First-principles data

[r2SCAN meta-GGA] tetragonal Ga10 Ir1 La2 (space group I4/mmm): calculated SOC-corrected band gap = 0.00 eV